First-principles data

Crystal & Symmetry & Theory & RI (long-wavelength limit) & High-frequency dielectric constant & Refractive index n (λ = 589 nm) & Static electronic birefringence & 589 nm birefringence & Abbe's number \\
\hline
C3H5ClCu2N4S & C2/c, #15 & r2SCAN+rVV10 shifted to the HSE06 gap & 1.87 & 3.51 & 1.93 & 0.134 & 0.153 & 19 \\